With r²SCAN and HSE06, we obtain for AlGd₃O₆ (space group Cmc2₁, #36) a maximum longitudinal piezoelectric stress coefficient of 0.22 C/m², a piezoelectric coefficient d33 maximized over crystal orientation of 2.3 pC/N, a largest shear piezoelectric strain coefficient of 5.6 pC/N, a magnitude of the hydrostatic piezoelectric strain constant of 1.1 pC/N, a highest longitudinal piezoelectric coefficient g of 18.0 mV m/N and a highest thickness coupling coefficient k_t² of 0.2 %. With DFT-r2SCAN, we obtain for Au₁₄MnZn (space group Amm2, #38) a V/N of 17.2 Å³ per atom. With HSE06+SOC, we obtain for conduction electrons in As₄BeCdSn₂ (space group I4̄, #82) a largest ratio of power factor to scattering time at 300 K of 4.0 ×10¹⁰ W/(m K² s), a largest ratio of power factor to scattering time at 600 K of 15 ×10¹⁰ W/(m K² s) and a largest ratio of power factor to scattering time at 900 K of 37 ×10¹⁰ W/(m K² s). With DFT-HSE06, we obtain for CoGaRuTi (space group F4̄3m, #216) a V/N of 12.9 Å³ per atom. Calculations on Mo substituting for Pd in TaPd (space group P4/nmm) (1 in 16) with DFT-r2SCAN yield a substitution energy E_sub of 1.54 eV. With DFT-r2SCAN, we obtain for Ga₂In₃Sr (space group Immm, #71) a λ at the reflectance dip of 710 nm and a reflectance R(λ_dip) of 63 %. With r²SCAN+SOC, we obtain for BaBiO(BO3) (space group Pnma) a magnitude of the valence-band spin splitting of 0.00 meV, a valence-band spin-splitting strength αv of 0.00 eV Å, a spin splitting of the conduction band of 0.00 meV and a SOC-induced spin-splitting parameter α (conduction band) of 0.00 eV Å. With r²SCAN+D3(BJ), we obtain for C₆H₈As₂ (space group P2₁/c, #14) (at 2 gigapascals) a directional harmonic mean hole mass ⟨1/mh*⟩⁻¹ of 0.371 mₑ. With DFT-r2SCAN, we obtain for Au₅Cu₄Fe (space group P4/mmm, #123) a free-carrier plasma frequency of 6.11 eV, an RMS Fermi velocity of 7.60 ×10⁵ m/s, a ρλ of 10.6 ×10⁻¹⁶ Ω m², a lowest plasma frequency ωp of 4.55 eV, a maximum plasma energy ħω_p of 6.76 eV and a ρλ along the most favorable axis of 8.53 ×10⁻¹⁶ Ω m². Calculations on C₁₄H₁₅N₃O₅S₂ (space group P1, #1) with r²SCAN+rVV10 yield a 2p-projected electron count per C site in the occupied bands of 2.8, a carbon 2p band centre (filled states only, valence band top at zero) of -4.52 eV, a 1s-projected electron count per H site in the occupied bands of 0.6, a hydrogen 1s band centre (filled states only, valence band top at zero) of -5.97 eV, a 2p-projected electron count per O site in the occupied bands of 4.7 and an oxygen 2p band centre (filled states only, valence band top at zero) of -3.26 eV. With vdW-DF2, we obtain for Ga₅IrLa (space group P4/mmm, #123) a lowest q = 0 optical phonon frequency ν_opt (minus sign if imaginary) of 56.97 1/cm. Calculations on alpha-Na₂O₃Pt (space group C2/c, #15) with r²SCAN shifted to the HSE06 gap yield a refractive index along c* at a wavelength of 589 nm of 2.11, a na(589 nm) of 2.34 and an index of refraction for b-polarized light (589 nm) of 2.35. With r²SCAN, with independent particles, we obtain for LaHo2S4 (space group Cmcm) an extinction coefficient κ of the film at a wavelength of 365 nm of 0.09 and a film RI at 365 nm of 2.83. With r²SCAN+U, we obtain for NiWO4 (space group C2/m) (at 600 K) a phononic part of the thermal conductivity of 2.9 W/m-K, a phonon thermal conductivity of the isotopically pure crystal of 2.9 W/m-K, a lattice thermal conductivity at a grain size of 100 nm of 2.2 W/m-K, a thermal diffusivity α (lattice only) of 0.96 mm²/s, an isochoric heat capacity Cv of 3.04 MJ/(m³ K) and a heat-capacity-weighted anharmonic linewidth-to-frequency ratio in percent of 4.0. Calculations on Sc3IrIn3Si2 (space group P-62m) with DFT-r2SCAN yield an In quadrupolar coupling constant CQ (absolute value) of 244 MHz, a highest NQR transition frequency for In of 39.9 MHz and an EFG asymmetry parameter η at the Si site of 0.00. With DFT-r2SCAN, we obtain for P₆Pd₂₁Sn₂ (space group Fm3̄m, #225) a lightness (L*) of 79, a CIELAB red-green coordinate a* of -1, a b* (CIELAB color) of 11 and a metric chroma C*ab of 11. With HSE12s, we obtain for Ir₂PtZr (space group P4/mmm, #123) a V/N of 15.4 Å³ per atom. Calculations on C11H9AgClN3S (space group P-1) with r²SCAN+rVV10 shifted to the HSE06 gap yield a principal refractive index at 589 nm (8° from b) of 1.64, a n(589 nm) nearly ⊥ bc of 2.00 and a principal refractive index at 589 nm (axis inclined 6° to c) of 2.20. With DFT-PBEsol, we obtain for v_Pt× in GaPtV₆ (space group Pm3̄, #200) (32-site supercell, all Δμ = 0 relative to the elemental phases) a ΔEf of 5.08 eV. Calculations on As₄Ga₂In₅Sb₃ (space group R3m, #160) (-1.2% uniaxial strain parallel to [0001]) with CHGNet 0.3.0 (machine-learned potential) (remark: without LO-TO splitting) yield a highest phonon wavenumber at q = 0 (without LO–TO splitting) of 169 1/cm. With HSE12s, we obtain for K₂PbSb₂Sn (space group P3m1, #156) a calculated direct band gap of 0.649 eV. With DFT-HSE06, we obtain for Ba2ZnO3 (space group Immm) (+1% uniaxial strain along [100]) a distance from Ba to its farthest first-shell neighbor of 2.840 Å and a mean transverse normal strain of -0.232 %. With DFT-r2SCAN, we obtain for GaNiSc (space group Pnma, #62) a lightness (L*) of 78, a CIELAB red-green coordinate a* of 0.00, a b* (CIELAB color) of 2 and a metric chroma C*ab of 2. Calculations on NiS₆Ta₃ (space group P6₃22, #182) with DFT-r2SCAN yield a net spin moment of 0.00 μ_B/atom.